Calculated properties

With r²SCAN with HSE06 band edges, we obtain for a nitrogen-on-oxygen substitution in rhombohedral samarium oxyfluoride (at the defect's most favorable μ limit) (remark: further charges may be stable) a defect formation energy at mid-gap of 1.29 eV.

Calculations on a hydrogen interstitial in hexagonal CuEr₃S₇Sn (space group P6₃) (at the defect's most favorable μ limit) with r²SCAN with HSE06 band edges yield a defect formation energy at mid-gap of 1.49 eV.

Calculations on a magnesium-on-copper substitution in tetragonal CaCuN (space group P4₂/mmc) (at the defect's most favorable μ limit) with r²SCAN with HSE06 band edges (remark: further charges may be stable) yield a defect formation energy at mid-gap of 0.70 eV.

With r²SCAN+rVV10 with HSE06 band edges, we obtain for selenium on the molybdenum site in trigonal ordered MoSe₀.₅S₁.₅ (space group P3m1) (growth environment in which the defect forms most readily, lattice site 1b (1/3, 2/3, 0.49)) a defect formation energy at mid-gap of 3.88 eV.

With r²SCAN with HSE06 band edges, we obtain for a fluorine-on-oxygen substitution in low carnegieite (AlNaO₄Si) (under growth conditions most conducive to the defect, on the 4a site at (-0.01, 0.62, 0.71)) (remark: further charges may be stable) a defect formation energy at mid-gap of 0.60 eV.

With r²SCAN with HSE06 band edges, we obtain for a silicon-on-boron substitution in orthorhombic BiBO (under growth conditions most conducive to the defect, on the 4a site at (0.07, 0.67, 0.55)) (remark: further charges may be stable) a defect formation energy at mid-gap of 1.05 eV.

Calculations on a vacant oxygen site in cubic Ba₂AlNbO₆ (barium aluminum niobate) (space group Fm3̄m) (at the defect's most favorable μ limit) with r²SCAN with HSE06 band edges yield a defect formation energy at mid-gap of -0.33 eV.

Calculations on a hydrogen interstitial in cubic PtSbTm (space group F4̄3m) (at the defect's most favorable μ limit) with r²SCAN with HSE06 band edges yield a defect formation energy at mid-gap of 1.68 eV.

Calculations on a hydrogen interstitial in trigonal Al₂Mg₂Se₅ (space group P3̄m1) (at the defect's most favorable μ limit) with r²SCAN+rVV10 with HSE06 band edges yield a defect formation energy at mid-gap of 1.24 eV.

Calculations on a sulfur-on-oxygen substitution in tetragonal Li₄O₅U (space group I4/m) (Wyckoff site 8h, x = 0.09, y = 0.71, z = 0, growth conditions giving the lowest defect formation energy) with r²SCAN with HSE06 band edges yield a defect formation energy at mid-gap of 1.57 eV.

With r²SCAN with HSE06 band edges, we obtain for a lithium-on-mercury substitution in tetragonal Cu₂HgO₄ (space group I4₁/a) (in equilibrium with the competing phases the host would decompose into) (remark: further charges may be stable) a defect formation energy at mid-gap of 1.43 eV.

With r²SCAN with HSE06 band edges, we obtain for a magnesium-on-copper substitution in orthorhombic AlCuSSe (space group I2₁2₁2₁) (at the defect's most favorable μ limit) a defect formation energy at mid-gap of 0.76 eV.